Computed values

When wulfenite (PbMoO₄) is calculated with r2SCAN+rVV10, the surface energy γ of the (001) face with its energetically favored termination is 0.489 J/m2.